r2SCAN+rVV10 run on IrSF (space group C2/m, no. 12) finished: volume of the conventional unit cell (Z = 8) = 331.0 Å³, volume per atom = 13.79 Å³
r2SCAN+rVV10 run on Ti-Ir-Ga compound Ti3Ir2Ga3 (space group P-62m, no. 189) finished: cell volume = 124.7 Å³, number of atoms in the cell = 8, volume per atom = 15.58 Å³
DFT (PBEsol) run on TaMoSi2 (tantalum molybdenum silicide) (space group R-3m, no. 166) finished: cell volume (hexagonal axes, Z = 3) = 191.1 Å³
hybrid DFT (HSE06) run on KMnCl3 (potassium manganese chloride) (space group P21/m, no. 11) (remark: not the ground state) finished: conventional cell volume = 322.4 Å³, number of formula units Z = 2, volume per atom = 32.24 Å³
DFT (PBE) run on HfZrO4 (space group Pmmn) finished: unit-cell volume = 137.3 Å³, number of atoms in the cell = 12
MACE-MPA-0 (machine-learned potential) run on L10 VIr (space group P4/mmm) finished: cell volume V (2 atoms) = 27.64 Å³
DFT (PBE) run on NaTmO2 (sodium thulium oxide) (space group I41/amd, no. 141) finished: conventional cell volume = 216.4 Å³, number of formula units Z = 4, volume per atom = 13.52 Å³
DFT (r2SCAN) run on Tm-Mg compound TmMg3 (space group P63/mmc, no. 194) finished: volume of the unit cell = 391.7 Å³, number of atoms in the cell = 16
DFT (r2SCAN) run on Hf-W-Sn compound Hf2WSn3 (space group R-3m, no. 166) finished: volume of the unit cell (hexagonal axes, 18 atoms) = 377.0 Å³, volume per atom = 20.95 Å³
hybrid DFT (HSE06) run on Ba3Zn2Ge2 (barium zinc germanide) (space group Immm, no. 71) finished: cell volume = 441.0 Å³, number of formula units Z = 2
DFT (r2SCAN) run on GdTaO4 (gadolinium tantalum oxide) (space group C2/c, no. 15) finished: unit cell volume = 605.8 Å³, number of formula units Z = 8
DFT (r2SCAN) run on ZnGa3ON3 (space group P1) finished: volume of the unit cell (Z = 4) = 368.0 Å³
DFT (r2SCAN) run on Sn-Pd-In compound SnPd4In (space group Cmmm, no. 65) finished: volume of the unit cell (Z = 2) = 199.5 Å³
rev-vdW-DF2 run on HfSnTe4 (hafnium tin telluride) (space group P2/m, no. 10) finished: conventional cell volume = 190.5 Å³, number of atoms in the cell = 6
DFT-LDA run on Cs2SiF6 (space group Fm-3m, no. 225) finished: unit cell volume (36 atoms) = 620.1 Å³
MACE-MPA-0 (machine-learned potential) run on InBi (space group P63mc) finished: cell volume (4 atoms) = 157.2 Å³, volume per atom = 39.30 Å³
vdW-DF2 run on Sc-Ru-Co compound ScRu2Co (space group P4/mmm, no. 123) finished: unit cell volume = 61.49 Å³, number of formula units Z = 1, volume per atom = 15.37 Å³
r2SCAN+rVV10 run on Lu4NH4 (space group P-3m1) finished: unit cell volume (Z = 1) = 116.3 Å³
PET-OMAD-S (machine-learned potential) run on Pt3Pb2TeS (space group R3m, no. 160) (remark: doubtful: it relaxed to a cell whose proportions differ from the given one's by over 8%) finished: unit cell volume (hexagonal axes) = 459.9 Å³, number of formula units Z = 3, volume per atom = 21.90 Å³
DFT (r2SCAN) run on CaLa4Te4 (calcium lanthanum telluride) (space group I4/m, no. 87) finished: cell volume V (18 atoms) = 652.5 Å³
revPBE run on SnSi3S8 (space group C2, no. 5) finished: volume of the unit cell = 630.1 Å³, number of formula units Z = 2, volume per atom = 26.25 Å³
DFT-LDA run on Ta2Nb2AsP3 (space group C2, no. 5) finished: cell volume = 251.3 Å³, number of formula units Z = 2, volume per atom = 15.71 Å³
DFT (r2SCAN) run on Fe3Co5 (space group P4/mmm) finished: unit-cell volume = 90.40 Å³, number of atoms in the cell = 8
hybrid DFT (HSE06) run on CsTlHfO3 (cesium thallium hafnium oxide) (space group P21/m, no. 11) finished: cell volume V = 288.5 Å³, number of atoms in the cell = 12